Calculated properties

| Formula | Space group | Functional | Result |
|---|---|---|---|
| Cu₂NiO₄Sn | No. 10 | PET-OMat-S (machine-learned potential) | cell volume V 100.8 Å³; number of formula units Z 1 |
| Li2ZnSnO4 | I-4m2 | r2SCAN meta-GGA | volume of the unit cell 156.8 Å³; number of formula units Z 2 |
| Pb2ZrNbO6 | P4mm | DFT (PBEsol) | conventional cell volume (10 atoms) 139.7 Å³ |
| Ag₅PdSn₂ | No. 160 | PET-OMat-S (machine-learned potential) | cell volume V (hexagonal axes, 24 atoms) 456.0 Å³ |
| CoGe₄Nb₄Pt₃ | No. 6 | r2SCAN meta-GGA | conventional cell volume (Z = 1) 185.8 Å³ |
| InLa₄S₃ | No. 221 | r2SCAN meta-GGA | unit cell volume 225.2 Å³; number of atoms in the cell 8; volume per atom 28.15 Å³ |
| fcc Ir | Fm-3m | DFT (PBE) | volume of the conventional unit cell (4 atoms) 57.75 Å³ |
| Ni₉V₂Zn | No. 123 | r2SCAN meta-GGA | cell volume V 130.6 Å³; number of formula units Z 1 |
| HfZrPt2S8 | P2/m | HSE06+D3 | cell volume V 250.7 Å³; number of formula units Z 1 |
| Li2SrGeSe4 | I-42m | HSE06+D3 | cell volume 362.6 Å³; number of formula units Z 2 |
| Li5Mn2O2F5 | I4/mmm | r2SCAN+U | cell volume V (Z = 2) 259.0 Å³; volume per atom 9.250 Å³ |
| B₁₂Cs₂H₁₂ | No. 202 | r2SCAN meta-GGA | unit cell volume 1432 Å³; number of formula units Z 4; volume per atom 13.77 Å³ |